{"formula": "Ti2Re2S3Te5", "sg": "P3m1, trigonal", "xc": "optB88-vdW", "cell volume V [Å³]": 291.2, "number of formula units Z": 1}
{"formula": "Re2SSe3", "sg": "P3m1, trigonal", "xc": "rev-vdW-DF2", "remark": "doubtful: it relaxed to a cell whose proportions differ from the given one's by over 8%", "cell volume V (6 atoms) [Å³]": 115.2}
{"formula": "NiCoZr2Ge2", "sg": "Pmc21, orthorhombic", "xc": "r2SCAN+rVV10", "volume of the conventional unit cell [Å³]": 183.7, "number of formula units Z": 2, "volume per atom [Å³]": 15.31}
{"formula": "Sr2GaAuN", "sg": "P4/mmm", "xc": "SCAN+rVV10", "conventional cell volume [Å³]": 110.8, "number of atoms in the cell": 5, "volume per atom [Å³]": 22.16}
{"formula": "Ag2KPS4", "sg": "I-42m, tetragonal", "xc": "rev-vdW-DF2", "volume of the conventional unit cell [Å³]": 358.1, "number of atoms in the cell": 16, "volume per atom [Å³]": 22.38}
{"formula": "Al2HgSe4", "sg": "P-42m, tetragonal", "xc": "PET-OMat-S (machine-learned potential)", "unit cell volume (7 atoms) [Å³]": 187.6}
{"formula": "TbNbO4", "sg": "Cmcm", "xc": "r²SCAN", "volume of the conventional unit cell [Å³]": 393.6, "number of formula units Z": 4}
{"formula": "CaRuInGe2", "sg": "Pbcm", "xc": "r²SCAN", "unit cell volume (20 atoms) [Å³]": 434.6}
{"formula": "FeMnYB2", "sg": "I-4m2, tetragonal", "xc": "r²SCAN", "unit cell volume (Z = 2) [Å³]": 123.3, "volume per atom [Å³]": 12.33}
{"formula": "Ga2PdPtLa", "sg": "P4/nmm, tetragonal", "xc": "PET-OMat-S (machine-learned potential)", "unit cell volume [Å³]": 199.6, "number of formula units Z": 2}
{"formula": "SnGe6Si", "sg": "I-4", "xc": "r2SCAN+D3(BJ)", "volume of the unit cell [Å³]": 376.3, "number of atoms in the cell": 16}
{"formula": "zinc-blende magnesium selenide", "sg": "F-43m, cubic", "xc": "HSE06", "volume of the unit cell (Z = 4) [Å³]": 210.2}
{"formula": "Rb2TeBr3Cl3", "sg": "Fmm2", "xc": "LDA", "cell volume [Å³]": 1053, "number of formula units Z": 4}
{"formula": "Na2RbBN2", "sg": "I4/mmm, tetragonal", "xc": "HSE06", "conventional cell volume (12 atoms) [Å³]": 190.5, "volume per atom [Å³]": 15.88}
{"formula": "CdPb4S3Se2", "sg": "I4mm, tetragonal", "xc": "HSEsol", "conventional cell volume (Z = 2) [Å³]": 513.2}
{"formula": "Ga2Al2TeSe2S", "sg": "Pm, monoclinic", "xc": "r2SCAN+D3(BJ)", "volume of the conventional unit cell [Å³]": 205.5, "number of formula units Z": 1, "volume per atom [Å³]": 25.69}